orthorhombic gallium(III) sulfide (Ga₂S₃) (Imm2), (100)-oriented surface, outermost layer Ga₂S₃, subsurface Ga₂S₃, from the bulk band edges | DFT-r2SCAN | conduction band minimum below the vacuum level: 4.1 eV